Computed values

Within r2SCAN with HSE06 band edges, Si-site Fe (Fe$_\text{Si}$) in 3C-SiC is found to have a (2+/+) thermodynamic transition level above the valence band edge of 0.43 eV, a (2+/+) thermodynamic transition level below the conduction band edge of 1.80 eV, a (+/0) thermodynamic transition level above the valence band edge of 1.01 eV, a (+/0) thermodynamic transition level below the conduction band edge of 1.22 eV, a (0/−) thermodynamic transition level above the valence band edge of 1.55 eV and a (0/−) thermodynamic transition level below the conduction band edge of 0.68 eV.